Simulation summary

Calculations on Hf4S5Se3 (space group Pm) with rVV10 yield a lowest q = 0 optical phonon frequency ν_opt (minus sign if imaginary) of 21.66 1/cm.
With PBEsol, we obtain for F4 Li1 Rh1 (space group Cmmm) (+2.4% uniaxial strain along [010]) a lowest q = 0 optical phonon frequency ν_opt (minus sign if imaginary) of 61.02 1/cm.